Calculated properties

| compound | symmetry | functional | result |
|---|---|---|---|
| orthorhombic BaCaAuN | Cmcm | r2SCAN | volume 24 A^3/atom |
| tetragonal NbGa2 | I41/amd | r2SCAN | ε2 at 3 eV excluding the intraband (Drude) term 15; ε2 at 5 eV excluding the intraband (Drude) term 13 |
| trigonal Ba3Nb2VO9 | P-3m1 | r2SCAN+U | √⟨u_c²⟩ of O at 298 K 0.079 angstrom; r.m.s. amplitude of thermal vibration of O transverse to the c-axis at T = 298 K 0.079 angstrom |
| orthorhombic TaSiC2 | Pmm2 | PBEsol | volume 11 A^3/atom |